formula, symmetry, case, functional, remark, total-energy difference E − E(ordered Pmmm) [meV per atom]
BiGaInCoLa, No. 2, P-1 configuration, DFT-HSE06, doubtful: it includes the strain energy of another functional's geometry, 89.09